First-principles data

According to r2SCAN+rVV10, Y₆Sb₅Te (C2/m, No. 12) has a mean imaginary dielectric constant ε₂ due to interband transitions at wavelengths of 800 to 2500 nm of 3.0.

At the r2SCAN level, half-Heusler MgCuSn shows a mean imaginary dielectric constant ε₂ due to interband transitions at wavelengths of 800 to 2500 nm of 12.

According to r2SCAN, Ca₂NiSi₂ (C2/m, No. 12) has a mean imaginary dielectric constant ε₂ due to interband transitions at wavelengths of 800 to 2500 nm of 17.

According to r2SCAN, HfRhSi (Pnma, No. 62) has a mean imaginary dielectric constant ε₂ due to interband transitions at wavelengths of 800 to 2500 nm of 22.

At the r2SCAN level, Sc₂CrAgC (P4/mmm, No. 123) shows a mean imaginary dielectric constant ε₂ due to interband transitions at wavelengths of 800 to 2500 nm of 22.

According to r2SCAN, Ca2AuAl7 (P-4m2) has a mean imaginary dielectric constant ε₂ due to interband transitions at wavelengths of 800 to 2500 nm of 33.

At the r2SCAN level, Pd₆ZnSi (I4/mmm, No. 139) shows a mean imaginary dielectric constant ε₂ due to interband transitions at wavelengths of 800 to 2500 nm of 26.

At the r2SCAN level, Y₃Al₄Sn₂ (C2/m, No. 12) shows a mean imaginary dielectric constant ε₂ due to interband transitions at wavelengths of 800 to 2500 nm of 23.

According to r2SCAN, La2Zn5Ga3 (Ibam) has a mean imaginary dielectric constant ε₂ due to interband transitions at wavelengths of 800 to 2500 nm of 27.

At the r2SCAN level, La2PtCuGe4 (Amm2) shows a mean imaginary dielectric constant ε₂ due to interband transitions at wavelengths of 800 to 2500 nm of 41.

At the r2SCAN+rVV10 level, CaLa4Te5 (I4/m) shows a mean imaginary dielectric constant ε₂ due to interband transitions at wavelengths of 800 to 2500 nm of 5.1.

At the r2SCAN level, La₂Rh₃IrSn₄ (P-4m2, No. 115) shows a mean imaginary dielectric constant ε₂ due to interband transitions at wavelengths of 800 to 2500 nm of 35.

At the r2SCAN level, Sr₂CaCu₂ (P4/mbm, No. 127) shows a mean imaginary dielectric constant ε₂ due to interband transitions at wavelengths of 800 to 2500 nm of 40.

According to r2SCAN+rVV10, NaCl-type ThSe has a mean imaginary dielectric constant ε₂ due to interband transitions at wavelengths of 800 to 2500 nm of 29.

According to r2SCAN, SrAg₂BSe₄ (I222, No. 23) has a mean imaginary dielectric constant ε₂ due to interband transitions at wavelengths of 800 to 2500 nm of 8.7.

According to r2SCAN, YPd₂Ge (Pnma, No. 62) has a mean imaginary dielectric constant ε₂ due to interband transitions at wavelengths of 800 to 2500 nm of 31.